Simulation summary

Calculations on Na₂KCsSe₂ (#99) with r²SCAN yield a calculated smallest direct gap of 2.596 eV.